Compound	Space group	Method	Width of the photon-energy range with hyperbolic dispersion [eV]	Average interband ε₂ between 800 and 2500 nm
Bi4 La5 Se1	Immm	r2SCAN+rVV10	0.00	3.5
MgRhPtSn	I-4m2	r2SCAN	0.00	18
Au4 Ga1 La2 Zn3	P-4m2	r2SCAN	0.00	50
Ir2 Mg9 Sr1	I4<sub>1</sub>/amd	r2SCAN	0.00	50